{"formula": "monoclinic InAl3N2As2", "sg": "Cm", "xc": "MACE-MPA-0 (machine-learned potential)", "unit-cell volume [Å³]": 277.7, "number of formula units Z": 2}
{"formula": "Ba2TbGaSe5", "sg": "Cmc21", "xc": "DFT-HSE06", "cell volume (36 atoms) [Å³]": 1073, "volume per atom [Å³]": 29.80}
{"formula": "monoclinic Bi2ScSbS3Te3", "sg": "Cm", "xc": "PET-OMat-S+D3(BJ) (machine-learned potential)", "cell volume V [Å³]": 561.8, "number of formula units Z": 2}
{"formula": "orthorhombic V4WB2P2", "sg": "Cmce", "xc": "DFT-PBEsol", "unit cell volume [Å³]": 410.4, "number of atoms in the cell": 36}
{"formula": "orthorhombic CrMnIrNi", "sg": "Pmmm", "xc": "DFT-r2SCAN", "remark": "not the ground state; doubtful", "unit cell volume [Å³]": 46.48, "number of formula units Z": 1}
{"formula": "Rb2KVF6", "sg": "Fm-3m", "xc": "SevenNet-0 (machine-learned potential)", "volume of the conventional unit cell [Å³]": 739.3, "number of atoms in the cell": 40}
{"formula": "B2 TiRu", "xc": "DFT-PBEsol", "volume of the conventional unit cell (Z = 1) [Å³]": 28.23}
{"formula": "orthorhombic Sr2AgGa3", "sg": "Fmmm", "xc": "DFT-r2SCAN", "unit cell volume (Z = 8) [Å³]": 1234}
{"formula": "AlB2-type ZrB2", "xc": "DFT-HSE06", "unit cell volume [Å³]": 30.45, "number of atoms in the cell": 3}
{"formula": "PbIn2O4", "sg": "Fd-3m", "xc": "MACE-MPA-0+D3(BJ) (machine-learned potential)", "cell volume (56 atoms) [Å³]": 879.5, "volume per atom [Å³]": 15.71}
{"formula": "monoclinic TaAu5", "sg": "C2/m", "xc": "DFT-r2SCAN", "unit-cell volume [Å³]": 211.7, "number of atoms in the cell": 12}
{"formula": "hexagonal Zr2TiBe3Si3", "sg": "P-62m", "xc": "DFT-r2SCAN", "unit cell volume [Å³]": 125.9, "number of atoms in the cell": 9}
{"formula": "orthorhombic N", "sg": "Immm", "xc": "vdW-DF-cx", "cell volume (4 atoms) [Å³]": 82.58}
{"formula": "LiCu4PAs2", "sg": "P4/mmm", "xc": "PET-MAD-S 1.6 (machine-learned potential)", "cell volume [Å³]": 150.8, "number of atoms in the cell": 8}
{"formula": "CsAg3TiS4", "sg": "P-43m", "xc": "r²SCAN+rVV10", "unit cell volume (9 atoms) [Å³]": 248.0}
{"formula": "tetragonal BaLaNiO4", "sg": "I4mm", "xc": "r²SCAN+rVV10", "unit cell volume (Z = 2) [Å³]": 190.8, "volume per atom [Å³]": 13.63}
{"formula": "ScGaO3", "sg": "R-3", "xc": "DFT-PBEsol", "cell volume (hexagonal axes, Z = 6) [Å³]": 323.1}
{"formula": "triclinic ZnAs", "sg": "P-1", "xc": "DFT-r2SCAN", "volume of the unit cell [Å³]": 83.16, "number of formula units Z": 2}
{"formula": "ReCl6", "sg": "Fm-3m", "xc": "DFT-r2SCAN", "unit cell volume [Å³]": 900.8, "number of formula units Z": 4, "volume per atom [Å³]": 32.17}
{"formula": "trigonal NiPtAl3", "sg": "P3m1", "xc": "DFT-PBEsol", "cell volume [Å³]": 73.72, "number of atoms in the cell": 5, "volume per atom [Å³]": 14.74}
{"formula": "tetragonal Hf2Mn", "sg": "I4/mmm", "xc": "r²SCAN+rVV10", "unit cell volume [Å³]": 105.6, "number of atoms in the cell": 6}
{"formula": "orthorhombic Na3Er4CuPd24O32", "sg": "Imm2", "xc": "DFT-HSE06", "volume of the conventional unit cell [Å³]": 1498, "number of atoms in the cell": 128}
{"formula": "YPb3", "sg": "Pm-3m", "xc": "optB88-vdW", "conventional cell volume (4 atoms) [Å³]": 118.3, "volume per atom [Å³]": 29.57}
{"formula": "VRu3", "sg": "Pmm2", "xc": "MACE-MPA-0 (machine-learned potential)", "volume of the conventional unit cell [Å³]": 55.36, "number of formula units Z": 1, "volume per atom [Å³]": 13.84}